Simulation summary

Formula; Symmetry; Functional; High-frequency dielectric constant (HSE06)
perovskite bismuth indate; No. 33; HSE06, on the structure from r2SCANh; 5.09